Calculated properties

compound; space group; system; functional; remark; result
MgCrO4; Cmcm; -; DFT (r2SCAN); -; "rms displacement at 298 K (Mg, a) 0.085 Å; rms displacement at 298 K (Mg, b) 0.087 Å; rms displacement at 298 K (Mg, c) 0.079 Å; rms displacement at 298 K (Cr, a) 0.064 Å; rms displacement at 298 K (Cr, b) 0.071 Å; rms displacement at 298 K (Cr, c) 0.078 Å"
Ta5W17GeBi; I4mm; -; DFT (r2SCAN); -; net moment 0.0 μB/atom
W3ZrS7Te; P3m1; at 4 GPa; r2SCAN+D3(BJ); -; change in volume -6.534 %
Pd12Pt3In; P4/mmm; -; r2SCAN + SOC; -; "magnetic anisotropy constant -0.37 MJ/m³; magnetic anisotropy energy -0.056 meV per magnetic atom; spin magnetisation 0.12 T"
ordered Ga0.25Al1.75O3; R-3; missing Ga atom; r2SCAN with HSE06 band edges; -; "unpaired electrons (charge -2) 1; unpaired electrons (charge -3) 0.00"
GaAl3B2As6; P3m1; Se substituting for As (site 3 of 6), 1 in 24; rev-vdW-DF2; doubtful: it includes the strain energy of another functional's geometry; substitution energy 0.0 eV
Ba2Mg(BO3)2; R-3m; La-on-Ba substitution; r2SCAN with HSE06 band edges; -; "zero phonon line (hole capture at charge 0) 5.24 eV; relaxation energy (hole capture at charge 0) 1.59 eV; mean phonon energy (hole capture at charge 0) 90 meV; classical barrier to nonradiative capture (hole capture at charge 0) 2.10 eV; emission peak if radiative (hole capture at charge 0) 3.65 eV; emission width at 300 K (hole capture at charge 0) 0.92 eV"
MgY3Ga2; P4/mmm; -; hybrid DFT (HSE06); -; calculated band gap 0.0 eV
Ac2MgTiS6; C2/m; -; DFT (r2SCAN); -; "field gradient Vzz (Ti) -0.46 ×10²¹ V/m²; field gradient's asymmetry (Ti) 0.47; quadrupole coupling size (Ti) 2.76 MHz; highest NQR line (Ti) 0.578 MHz"
Mg3CrN4; Pmn21; mobile electrons; r2SCAN + SOC; -; "Seebeck coefficient at 300 K (doping 1e+18 per cm³) -733 μV/K; Seebeck coefficient at 300 K (doping 1e+19 per cm³) -535 μV/K; Seebeck coefficient at 300 K (doping 1e+20 per cm³) -338 μV/K; Seebeck coefficient at 300 K (doping 1e+21 per cm³) -150 μV/K"
(11-20) HgZn2S2Se surface; R3m; thickness t = 9.8 Å; DFT (LDA); -; surface ionization energy 5.7 eV
Sc5MgIr4; P4/mmm; -; DFT (r2SCAN); -; "elastic constant (C11) 182 GPa; elastic constant (C12) 108 GPa; elastic constant (C13) 88.4 GPa; elastic constant (C33) 97.4 GPa; elastic constant (C44) 78.7 GPa; elastic constant (C66) 65.2 GPa"